DFT results

Compound; Symmetry; Case; Theory; Remark; Result
ZrOTe; P4/nmm; at 300 K; r2SCAN+rVV10; -; "κL along a 14 W/(m·K); LTC along the b-axis 14 W/(m·K); lattice thermal conductivity along [001] 2.1 W/(m·K)"
BaVOF4; Fdd2; -; r2SCAN+U; -; "average on-site force constant of Ba 84 N/m; average on-site force constant of V 580 N/m; average on-site force constant of O 285 N/m; average on-site force constant of F 114 N/m"
Al2CS; P-4m2; In atom occupying an Al lattice site (In_Al), 1 in 16; revTPSS; doubtful: it includes the strain energy of another functional's geometry; ΔE_sub 1.73 eV
a-Ge–Sb–Te–Se (23 at.% Ge, 18 at.% Sb, 48 at.% Te and 11 at.% Se); -; -; r2SCAN+rVV10; a learned potential made the glass; "constant-volume specific heat (harmonic approximation, 500 K) 0.227 J g⁻¹ K⁻¹; constant-volume specific heat (harmonic approximation, 600 K) 0.228 J g⁻¹ K⁻¹"
ScVO2(SeO3)2; P21/c; H interstitial (H_i); r2SCAN with HSE06 band edges; -; "(+1/0) charge transition level above the VBM 2.04 eV; (+1/0) charge transition level below the CBM 1.92 eV"
LiPa2Pt3; C2/m; -; DFT (r2SCAN); -; "interband contribution to ε2 at 0.5 eV 61; interband contribution to ε2 at 0.75 eV 43; interband contribution to ε2 at 1 eV 38; interband contribution to ε2 at 1.25 eV 30; interband contribution to ε2 at 1.5 eV 24; interband contribution to ε2 at 2 eV 20"
R-3c Al2O3(0001) on P4/nmm LaCuOS(101); -; -; r2SCAN+rVV10; -; "work of separation W_sep 1.80 J/m2; shortest interatomic distance across the interface 1.75 Å; dipole potential step across the interface 0.0418 eV"
Cu2CdSiSe4; I-42m; holes; HSE06+SOC; -; "Seebeck coefficient S at T = 300 K and doping concentration 1e+18 cm⁻³ 518 μV/K; Seebeck coefficient S at T = 300 K and doping concentration 1e+19 cm⁻³ 324 μV/K; Seebeck coefficient S at T = 300 K and doping concentration 1e+20 cm⁻³ 154 μV/K; Seebeck coefficient S at T = 300 K and doping concentration 1e+21 cm⁻³ 63 μV/K"